[PBEsol + SOC] Hf2Au (space group I4/mmm): phonon energy below which half of the resistivity at 77 K lies = 5.6 meV
[r²SCAN] YNiSi3 (space group Cmmm): phonon energy below which half of the resistivity at 77 K lies = 15 meV
[r²SCAN] Sr4RhZn3 (space group Pmm2): phonon energy below which half of the resistivity at 77 K lies = 8.6 meV
[r²SCAN] Ba3Pd2Zn2 (space group Immm): phonon energy below which half of the resistivity at 77 K lies = 7.2 meV
[r²SCAN] V2GeC (space group P63/mmc): phonon energy below which half of the resistivity at 77 K lies = 19 meV
[r²SCAN] Y4SiSe2S (space group P2/m): phonon energy below which half of the resistivity at 77 K lies = 15 meV
[r²SCAN] Li2AgAl (space group F-43m): phonon energy below which half of the resistivity at 77 K lies = 12 meV
[r²SCAN] HfNi4As2 (space group P4_2/mnm): phonon energy below which half of the resistivity at 77 K lies = 12 meV